Computed values

According to PET-MAD-S 1.6+D3(BJ) (machine-learned potential), hafnium(IV) nitride [I-43d] has a conventional cell volume (Z = 4) of 429.4 Å³ and a volume per atom of 15.33 Å³.
At the r2SCAN meta-GGA level, Pd4Ni2Ge2Si [Amm2] shows a conventional cell volume (18 atoms) of 245.2 Å³.
At the DFT (PBEsol) level, Au3La3SbAs2H3 [R3] shows a conventional cell volume (hexagonal axes) of 675.8 Å³ and a number of atoms in the cell of 36.
According to DFT (PBEsol), body-centered cubic titanium has a conventional cell volume of 33.07 Å³, a number of atoms in the cell of 2 and a volume per atom of 16.53 Å³.
According to r2SCAN+D3, AuTeI [P2_1/c] has a conventional cell volume (Z = 4) of 396.1 Å³ and a volume per atom of 33.01 Å³.
At the r2SCAN meta-GGA level, wurtzite SiGe [P6_3mc] shows a conventional cell volume of 85.56 Å³, a number of formula units Z of 2 and a volume per atom of 21.39 Å³.
According to r2SCAN meta-GGA, BiSn2In8 [C2/m] has a conventional cell volume of 613.4 Å³, a number of atoms in the cell of 22 and a volume per atom of 27.88 Å³.
According to r2SCAN meta-GGA, Al16Pt9Y2 [Immm] has a conventional cell volume of 893.7 Å³, a number of atoms in the cell of 54 and a volume per atom of 16.55 Å³.
According to r2SCAN+D3(BJ), TiMoS4 [P-6m2] has a conventional cell volume (6 atoms) of 110.6 Å³ and a volume per atom of 18.43 Å³.
According to r2SCAN meta-GGA, RuCs2Cl2Br4 [I4/mmm] has a conventional cell volume (Z = 2) of 605.9 Å³.
At the r2SCAN meta-GGA level, CoNbSi [Pnma] shows a conventional cell volume of 158.2 Å³, a number of atoms in the cell of 12 and a volume per atom of 13.18 Å³.
At the SCAN+rVV10 level, HfMoSi3C5 [P3m1] shows a conventional cell volume (Z = 1) of 118.1 Å³ and a volume per atom of 11.81 Å³.
At the HSE06 hybrid DFT level, Mn2EuKO6 [P4/mmm] shows a conventional cell volume of 105.8 Å³ and a number of atoms in the cell of 10.
At the r2SCAN meta-GGA level, TlIBr6 [R-3m] shows a conventional cell volume (hexagonal axes, 24 atoms) of 951.5 Å³.
At the r2SCAN+U level, RaThTi2O6 [P21] shows a conventional cell volume (20 atoms) of 266.2 Å³.
According to r2SCAN meta-GGA, IrNb2Si2 [P4/mbm] has a conventional cell volume of 151.1 Å³, a number of formula units Z of 2 and a volume per atom of 15.11 Å³.
At the Stillinger-Weber (force field) level, HgCd3Se4 [P3m1] shows a conventional cell volume of 222.4 Å³, a number of formula units Z of 1 and a volume per atom of 27.80 Å³.
According to r2SCAN meta-GGA, SrNi10P6 [Cmce] has a conventional cell volume (68 atoms) of 883.3 Å³ and a volume per atom of 12.99 Å³.
At the r2SCAN meta-GGA level, TiCeGe [I4/mmm] shows a conventional cell volume of 274.8 Å³ and a number of atoms in the cell of 12.
At the r2SCAN+rVV10 level, Nb2CSe2 [R-3m] shows a conventional cell volume (hexagonal axes) of 262.6 Å³ and a number of atoms in the cell of 15.
According to r2SCAN meta-GGA, Hg2SSe [Pmc21] has a conventional cell volume of 222.2 Å³ and a number of atoms in the cell of 8.
According to optB88-vdW, calcium hexaboride [Pm-3m] has a conventional cell volume (7 atoms) of 70.70 Å³.
According to r2SCAN meta-GGA, Al3Pd2NiHf3 [P-62m] has a conventional cell volume (9 atoms) of 150.2 Å³ and a volume per atom of 16.69 Å³.
According to DFT (PBEsol), Nb4N3 [Cmmm] has a conventional cell volume of 163.2 Å³ and a number of atoms in the cell of 14.